Simulation summary

r²SCAN gives As2 Ba1 Ga2 O7 [R32] a formation enthalpy of -2.02 eV/atom.